Calculated properties

r²SCAN predicts that TlInGa2Se4 (I422) has an energy of formation of -0.63 eV/atom.
r²SCAN with spin–orbit coupling predicts that holes in LaMgSn2 (I-42m) (remark: The undoped crystal's own electrons and holes change the coefficient by 10 μV/K or more up to 10²¹ per cm³ at 300 K, up to 10²¹ at 600 K and up to 10²¹ at 900 K, and the second set's often at heavier doping and lower temperature too. Those values hang on the overlap, and on giving electrons and holes the same relaxation time. r2SCAN can close a real gap. HSE06 gives these bands no gap) has a Seebeck coefficient at 300 K (doping 1e+18 per cm³) of 4 μV/K, a Seebeck coefficient at 300 K (doping 1e+19 per cm³) of 4 μV/K, a Seebeck coefficient at 300 K (doping 1e+20 per cm³) of 5 μV/K and a Seebeck coefficient at 300 K (doping 1e+21 per cm³) of 14 μV/K.
r²SCAN predicts that Sr₃Ca₄Au₄ (Immm, no. 71) has a bulk modulus of 36 GPa.
HSE06 gives ZrGeO4 (Cmmm) a theoretical band gap of 3.07 eV.
r²SCAN predicts that La₂MgIn₃ (Fmmm, no. 69) has a field gradient Vzz (Mg) of 1.94 ×10²¹ V/m², a field gradient's asymmetry (Mg) of 0.04, a quadrupole coupling size (Mg) of 9.33 MHz and a highest NQR line (Mg) of 2.80 MHz.
r²SCAN+rVV10 gives Cd₅OS₄ (Cmc2₁, no. 36) an energy of formation of -0.86 eV/atom.
r²SCAN gives NaCu2PSe4 (I-42m) an electrons per atom (filled shells, Cu 3d) of 9.8, a band centre from the valence band top (filled shells, Cu 3d) of -1.89 eV, an electrons per atom (filled shells, P 3p) of 3.0, an electrons per atom (filled shells, Se 4p) of 4.7 and a band centre from the valence band top (filled shells, Se 4p) of -3.49 eV.
r²SCAN+rVV10 predicts that C₁₆H₁₆Ag₂F₆N₂O₆S₄ (P1̄, no. 2) has an electrons per atom (filled shells, N 2p) of 3.6, a band centre from the valence band top (filled shells, N 2p) of -5.15 eV, an electrons per atom (filled shells, H 1s) of 0.7, a band centre from the valence band top (filled shells, H 1s) of -6.08 eV, an electrons per atom (filled shells, S 3p) of 2.7 and a band centre from the valence band top (filled shells, S 3p) of -4.77 eV.
HSE06 gives the (112) Sr₃AlO₄F surface (I4/mcm, no. 140) (outermost layer a half layer of Sr₄O₂, subsurface 2 O, from the bulk band edges) a surface electron affinity of -2.27 eV.
HSE06 predicts that AuGaTe₂ (I4̄2d, no. 122) has a theoretical least direct gap of 0.28 eV, a theoretical band gap with spin-orbit coupling of 0.07 eV and a theoretical least direct gap with spin-orbit coupling of 0.07 eV.
r²SCAN gives Y3Sc4 (C2/m) a magnetisation of 0.032 T and a spin polarisation at Fermi level of -12 %.
r²SCAN+rVV10 with HSE06 band edges predicts that Eu_Ba in Ba₂SeS (R3̄m, no. 166) (under the most favorable growth conditions for the defect) has a formation energy with Fermi level in mid gap of 0.20 eV.
r²SCAN gives Ta5Ir4Pd (P4/mmm) an absorption of a small sphere in water (400 to 700 nm) of 11 μm²/μm³ and an absorption of a small sphere in water (700 to 1350 nm) of 6.9 μm²/μm³.
r²SCAN gives the (100) CeMg2Si2-type BaPd₂As₂ surface (outermost layer PdAs₂, subsurface BaPd) a work function of 5.29 eV.
PET-OMat-S (machine-learned potential) predicts that Sn₄Ge₂SeTe₅ (P3m1, no. 156) has a lowest optical phonon at the zone centre (negative if imaginary) of 21.63 cm⁻¹.
PBEsol gives YFe₂Al₂ (I4/mmm, no. 139) a density of states within about 0.2 eV of the Fermi level of 1.050 states/eV per atom, a spin polarisation near the Fermi level of -36.54 %, a shear modulus (Hill average) of 44.59 GPa, a Young's modulus (Hill average) of 118.0 GPa, an elastic constant C11 of 168.5 GPa and an elastic constant C12 of 75.56 GPa.
r²SCAN with spin–orbit coupling predicts that p-type carriers in CaSb₂Te₄ (R3̄m, no. 166) (remark: The undoped crystal's own electrons and holes change the coefficient by 10 μV/K or more up to 10¹⁸ per cm³ at 600 K and up to 10¹⁹ at 900 K, and the second set's often at heavier doping and lower temperature too. Those values, of which some even have their sign reversed, hang on the gap, and on giving electrons and holes the same relaxation time. r2SCAN usually makes a gap too narrow. HSE06 gives these bands a gap of 0.53 eV) has a Seebeck coefficient at 900 K (doping 1e+19 per cm³) of 216 μV/K, a Seebeck coefficient at 900 K (doping 1e+20 per cm³) of 176 μV/K and a Seebeck coefficient at 900 K (doping 1e+21 per cm³) of 89 μV/K.
r²SCAN+rVV10 predicts that Li₂CaThCl₈ (P1̄, no. 2) has a volume of 26.9 Å³/atom.
r²SCAN gives the (101̄1) CoPdSb₂ surface (P3̄m1, no. 164) (outermost layer a half layer of Co, subsurface Sb) a moment within spheres of topmost atoms (Co) of 1.83 μB.
r²SCAN gives YAg₂ScO₄ (P3̄m1, no. 164) a gap slope with pressure of 11.7 meV/GPa, a theoretical gap slope with log volume of -1.40 eV, a theoretical least direct gap slope with log volume of -3.32 eV and a hydrostatic bulk modulus of 120 GPa.
OFR2 gives CoNi4Be (P4/mmm) (remark: the magnetic order is undecided) a net moment of 0.00 μB/atom.
r²SCAN gives SrB2Te4 (Cccm) a volume of 28.9 Å³/atom.
r²SCAN predicts that amorphous SiO2/largely crystalline HfO2 with an oxide layer of 50% Ge and 50% La (remark: a learned potential made the glass) has a threshold shift of -0.325 V, an added thickness of 2.819 Å and an energy per cation from its crystalline oxide of -0.192 eV.
PET-MAD-S 1.6 (machine-learned potential) predicts that Sr₇CaAs₄ (R3m, no. 160) (fixed Sr₇CaP₄ cell) has a lowest optical phonon at the zone centre (negative if imaginary) of 54.17 cm⁻¹.
rVV10 gives FePt2Co (Pmmm) a density of states within about 0.2 eV of the Fermi level of 1.013 states/eV per atom, a mean Fermi velocity of 3.069 10⁵ m/s, a spin polarisation near the Fermi level of -59.95 %, a shear modulus (Hill average) of 88.49 GPa, a Young's modulus (Hill average) of 231.4 GPa and a largest spin moment on one atom of 3.023 μB.
r²SCAN gives GeSi₃ (P4̄m2, no. 115) (at 300 kelvin) a frequency below which heat is carried (50%) of 62 cm-1 and a frequency below which heat is carried (90%) of 163 cm-1.
r²SCAN+U and HSE06 predicts that Ag₆NiF₈ (R3̄, no. 148) has a strongest infrared line of 221 cm-1, a strongest infrared line's intensity of 657 km/mol, a total infrared intensity of 2715 km/mol and a highest polar longitudinal frequency of 425 cm-1.
r²SCAN with HSE06 band edges predicts that Zn vacancy in Mg2ZnN2 (I4/mmm) (remark: further charges may be stable) has a unpaired electrons (charge +4) of 0.00, a unpaired electrons (charge +3) of 1, a unpaired electrons (charge +2) of 0.00 and a unpaired electrons (charge -1) of 1.
r²SCAN predicts that Ga₂AlBP₃Sb (P3m1, no. 156) ((0001)-plane biaxial strain: +0.75%) has a lattice constant a of 3.836 Å, a lattice constant c of 12.73 Å, a density of 4.011 g/cm³, a mean distance to the nearest neighbour of 2.324 Å, a shortest distance from Sb to its first shell of neighbours of 2.300 Å and a longest distance from Sb to its first shell of neighbours of 2.518 Å.
HSE06 predicts that LuSc₃Zn₂In₂ (I4mm, no. 107) has an energy of formation of -0.46 eV/atom.
vdW-DF-cx+U gives BaSrWMoO8 (I-4) (remark: doubtful) a mean electron mass of 2.98 m_e.
r²SCAN+rVV10 gives BiMoS (C2/m, no. 12) a mean Bader charge (Bi) of -0.08 e, a mean Bader charge (Mo) of 0.83 e and a mean Bader charge (S) of -0.76 e.